{"formula": "Sr3Mg3SeTeS4", "sg": "No. 5", "xc": "BEEF-vdW", "cell volume V (48 atoms) [Å³]": 1204, "volume per atom [Å³]": 25.09}
{"formula": "In2AsSb", "sg": "No. 156", "xc": "PET-OMAD-S (machine-learned potential)", "cell volume V [Å³]": 125.5, "number of formula units Z": 1}
{"formula": "Nb8CuNi3In12 intermetallic", "sg": "No. 166", "xc": "PET-OMat-S (machine-learned potential)", "cell volume V (hexagonal axes, 72 atoms) [Å³]": 1349}
{"formula": "GaB4As3Sb2", "sg": "R3m", "xc": "DFT-PBEsol", "cell volume V (hexagonal axes, Z = 3) [Å³]": 514.4}
{"formula": "PbCu2O4", "sg": "P42/mmc", "xc": "DFT-r2SCAN", "cell volume V [Å³]": 212.4, "number of atoms in the cell": 14, "volume per atom [Å³]": 15.17}
{"formula": "MgZn2SeTe2", "sg": "No. 44", "xc": "PET-OMAD-S (machine-learned potential)", "cell volume V [Å³]": 330.6, "number of atoms in the cell": 12}
{"formula": "Cu2ZnGeTe4", "sg": "No. 82", "xc": "DFT-r2SCAN", "cell volume V [Å³]": 434.9, "number of atoms in the cell": 16, "volume per atom [Å³]": 27.18}
{"formula": "AgTe2Se", "sg": "No. 139", "xc": "DFT-r2SCAN", "cell volume V (8 atoms) [Å³]": 207.1}
{"formula": "Th2NAsO", "sg": "No. 1", "xc": "MACE-MPA-0+D3(BJ) (machine-learned potential)", "cell volume V [Å³]": 388.6, "number of formula units Z": 4}
{"formula": "RaCd2Sb2 (radium cadmium antimonide)", "sg": "No. 164", "xc": "DFT-HSE06", "cell volume V (Z = 1) [Å³]": 169.9}
{"formula": "Cs4SrCdSe4 (cesium strontium cadmium selenide)", "sg": "No. 23", "xc": "r2SCAN+rVV10", "cell volume V [Å³]": 806.6, "number of formula units Z": 2}
{"formula": "Ga6P2NAs3", "sg": "No. 157", "xc": "GFN1-xTB (tight binding)", "cell volume V (12 atoms) [Å³]": 255.6}
{"formula": "Mg4SeSTe2", "sg": "No. 39", "xc": "PET-MAD-S 1.6+D3(BJ) (machine-learned potential)", "cell volume V [Å³]": 902.9, "number of formula units Z": 4, "volume per atom [Å³]": 28.22}
{"formula": "TaPt2 intermetallic", "sg": "No. 63", "xc": "DFT-r2SCAN", "cell volume V (Z = 4) [Å³]": 193.4}
{"formula": "W2MoO9 (tungsten molybdenum oxide)", "sg": "No. 65", "xc": "DFT-PBE", "cell volume V (Z = 2) [Å³]": 368.2}
{"formula": "Mo4S3Se2Te3", "sg": "P3m1", "xc": "rVV10", "cell volume V [Å³]": 264.7, "number of formula units Z": 1, "volume per atom [Å³]": 22.05}
{"formula": "Al2WO5 (aluminum tungsten oxide)", "sg": "No. 58", "xc": "DFT-r2SCAN", "cell volume V (Z = 4) [Å³]": 377.6}
{"formula": "Hf2CoAu intermetallic", "sg": "No. 11", "xc": "DFT-r2SCAN", "cell volume V [Å³]": 141.3, "number of atoms in the cell": 8}
{"formula": "Sc8CTe4Se3", "sg": "R-3m", "xc": "DFT-r2SCAN", "cell volume V (hexagonal axes) [Å³]": 1048, "number of atoms in the cell": 48}
{"formula": "NaInSe2 (sodium indium selenide)", "sg": "No. 166", "xc": "DFT-r2SCAN", "cell volume V (hexagonal axes) [Å³]": 288.4, "number of atoms in the cell": 12, "volume per atom [Å³]": 24.03}
{"formula": "Mg3S2Se", "sg": "No. 160", "xc": "DFT-PBEsol", "cell volume V (hexagonal axes) [Å³]": 426.8, "number of formula units Z": 3, "volume per atom [Å³]": 23.71}
{"formula": "ordered Cd0.6Hg0.4S0.2Te0.8", "sg": "No. 1", "xc": "SevenNet-l3i5+D3(BJ) (machine-learned potential)", "cell volume V [Å³]": 327.1, "number of atoms in the cell": 10}
{"formula": "ordered In0.25Ga0.75AlO3", "sg": "No. 146", "xc": "DFT-PBEsol", "cell volume V (hexagonal axes) [Å³]": 562.9, "number of atoms in the cell": 60, "volume per atom [Å³]": 9.381}
{"formula": "Nb3Se5Br7", "sg": "No. 11", "xc": "r2SCAN+rVV10", "cell volume V (30 atoms) [Å³]": 814.8, "volume per atom [Å³]": 27.16}
{"formula": "α-Al", "xc": "DFT (LDA)", "cell volume V (4 atoms) [Å³]": 62.70}
{"formula": "Sr2Cu2Zn", "sg": "Immm", "xc": "DFT-PBEsol", "cell volume V [Å³]": 235.7, "number of atoms in the cell": 10}
{"formula": "GeSc4Te7", "sg": "No. 164", "xc": "rev-vdW-DF2", "cell volume V (Z = 1) [Å³]": 350.2}
{"formula": "TiTeSe2S2", "sg": "No. 2", "xc": "rVV10", "cell volume V (Z = 2) [Å³]": 290.7, "volume per atom [Å³]": 24.23}
{"formula": "W3C2 (tungsten carbide)", "sg": "No. 167", "xc": "r2SCAN+SOC", "cell volume V (hexagonal axes) [Å³]": 350.6, "number of atoms in the cell": 30}
{"formula": "HfOs4Pt intermetallic", "sg": "No. 216", "xc": "DFT-PBEsol", "cell volume V (24 atoms) [Å³]": 379.4}
{"formula": "AlOCl", "sg": "No. 59", "xc": "DFT-PBE", "cell volume V (Z = 2) [Å³]": 103.3}
{"formula": "TiMoSi (titanium molybdenum silicide)", "sg": "No. 69", "xc": "r2SCAN+SOC", "cell volume V [Å³]": 354.5, "number of formula units Z": 8}